First-principles data

[HSE06] FeMnO5Y (Pbam), temperature: 300 (remark: without scattering by spins): lattice thermal conductivity in its best direction at 300 K by the Boltzmann equation in HSE06 = 10.61 W/(m K), mean lattice thermal conductivity with one isotope of each element at 300 K by the Boltzmann equation in HSE06 = 8.76 W/(m K), lattice thermal conductivity along a at 300 K by the Boltzmann equation in HSE06 = 6.12 W/(m K), lattice thermal conductivity along b at 300 K by the Boltzmann equation in HSE06 = 9.41 W/(m K), lattice thermal conductivity along c at 300 K by the Boltzmann equation in HSE06 = 10.61 W/(m K)
[HSE06] AsAuPd2 (Cmcm): calculated band gap = 0.00 eV
[r2SCAN+rVV10] Na2PaSb2Se6 (C2/m): magnetisation = 0.038 T
[r2SCAN] BaP2Pd2Sr (P-3m1): permittivity at 633 nm (ε1) = -0.01, permittivity at 633 nm (ε2) = 5.7
[r2SCAN] YMgRh4In2 (P4/mmm): highest phonon frequency = 279 cm-1, mean phonon frequency = 158 cm-1, Debye temperature of the mean phonon frequency = 303 K, widest phonon gap = 32 cm-1, zero point energy = 29.4 meV/atom, isochoric specific heat at 298 K = 0.251 J/(g K)
[r2SCAN] Ba2Ge3Zn (Fmmm): field gradient Vzz (Zn) = 3.73 ×10²¹ V/m², field gradient's asymmetry (Zn) = 0.16, quadrupole coupling size (Zn) = 11.0 MHz, highest NQR line (Zn) = 3.28 MHz
[r2SCAN+rVV10] O2S3Sb3 (I4/mmm): magnetic moment = 0.00 μB/atom
[HSE06] Rb4Au2SbBi (Amm2), neutral Sb vacancy, 32-atom cell (remark: doubtful: the moment doesn't fit the electron count, so bands are partly filled on this k-mesh): calculated widest gap near the Fermi level = 0.776 eV, calculated gap between filled and empty levels = 0.000 eV, net spin moment of the cell = 0.750 μB, largest spin moment on one atom = 0.026 μB